## tetragonal BiNpTe (I4/mmm)
r2SCAN+rVV10 results
unit-cell volume (Z = 4): 368.8 Å³
volume per atom: 30.73 Å³

## monoclinic Mo4Rh8Co3Ni (Cm)
r²SCAN results
remark: doubtful
unit cell volume: 427.6 Å³
number of atoms in the cell: 32